Simulation summary

Within HSE06, Al at the Zn position in La₂MgZnTe₅ (Cmc2₁) (remark: further charges may be stable) is found to have a (0/+) defect level above the top of the valence band of 1.34 eV and a (0/+) defect level below the bottom of the conduction band of 0.04 eV.

Within TASK, Rb3ReO4 (Imm2) (+2.4% uniaxial strain along [001]) is found to have a calculated energy band gap of 2.57 eV.